compound & space group & method & remark & result \\
\hline
SnCuO$_2$ & #99 & LDA & doubtful: it relaxed to a cell whose proportions differ from the given one's by over 8% & unit cell volume (Z = 1) 54.28 Å³; volume per atom 13.57 Å³ \\
RbCuS & #194 & PET-OMat-S (machine-learned potential) & - & volume of the conventional unit cell (Z = 2) 142.7 Å³ \\
NiMnF$_6$ & #225 & HSE & - & volume of the unit cell (32 atoms) 434.6 Å³ \\
RhLi$_7$ & #225 & HSE & - & conventional cell volume (Z = 4) 493.1 Å³; volume per atom 15.41 Å³ \\